Simulation summary

| compound | space group | theory | result |
|---|---|---|---|
| Ni3AsP | P2_1/c | r2SCAN | field gradient Vzz (As) -8.31 ×10²¹ V/m²; field gradient's asymmetry (As) 0.53; quadrupole coupling size (As) 62.5 MHz; highest NQR line (As) 32.7 MHz; field gradient Vzz (P) 2.80 ×10²¹ V/m²; field gradient's asymmetry (P) 0.37 |
| Sr2Co5B4 | Fmmm | r2SCAN | field gradient Vzz (Sr) 11.2 ×10²¹ V/m²; field gradient's asymmetry (Sr) 0.99; quadrupole coupling size (Sr) 82.9 MHz; highest NQR line (Sr) 12.7 MHz; field gradient Vzz (B) 0.51 ×10²¹ V/m²; field gradient's asymmetry (B) 0.03 |
| WRuB4 | P-6m2 | r2SCAN | field gradient Vzz (W) -26.1 ×10²¹ V/m²; field gradient's asymmetry (W) 0.00; field gradient Vzz (Ru) -10.2 ×10²¹ V/m²; field gradient's asymmetry (Ru) 0.00; quadrupole coupling size (Ru) 113 MHz; highest NQR line (Ru) 33.9 MHz |
| PbCl2-type BaBrCl | Pnma | r²SCAN+rVV10 | field gradient Vzz (Ba) -4.14 ×10²¹ V/m²; field gradient's asymmetry (Ba) 0.91; quadrupole coupling size (Ba) 23.6 MHz; highest NQR line (Ba) 13.3 MHz; field gradient Vzz (Br) 4.32 ×10²¹ V/m²; field gradient's asymmetry (Br) 0.37 |
| SrFe6Ge6 | P6/mmm | r2SCAN | field gradient Vzz (Sr) -0.56 ×10²¹ V/m²; field gradient's asymmetry (Sr) 0.00; quadrupole coupling size (Sr) 4.14 MHz; highest NQR line (Sr) 0.690 MHz; field gradient Vzz (Fe) -2.85 ×10²¹ V/m²; field gradient's asymmetry (Fe) 0.95 |
| MgTaMoO6 | P42nm | r²SCAN+U | field gradient Vzz (Mg) -1.28 ×10²¹ V/m²; field gradient's asymmetry (Mg) 0.50; quadrupole coupling size (Mg) 6.14 MHz; highest NQR line (Mg) 1.76 MHz; field gradient Vzz (Ta) 22.2 ×10²¹ V/m²; field gradient's asymmetry (Ta) 0.72 |
| BiSbO4 | Cmcm | r2SCAN | field gradient Vzz (Bi) -27.8 ×10²¹ V/m²; field gradient's asymmetry (Bi) 0.32; quadrupole coupling size (Bi) 284 MHz; highest NQR line (Bi) 46.9 MHz; field gradient Vzz (Sb) 3.45 ×10²¹ V/m²; field gradient's asymmetry (Sb) 0.62 |
| Nb6MoRu5 | Immm | r2SCAN | field gradient Vzz (Mo) 0.68 ×10²¹ V/m²; field gradient's asymmetry (Mo) 0.43; quadrupole coupling size (Mo) 0.364 MHz; highest NQR line (Mo) 0.106 MHz |